DFT results

Calculations on GaZr2AsS2 (space group P-4m2) with PBE yield a unit cell volume (6 atoms) of 107.8 Å³.
With r2SCAN, we obtain for La4Pd2Ag5 (space group P2/m) a unit cell volume (11 atoms) of 274.6 Å³.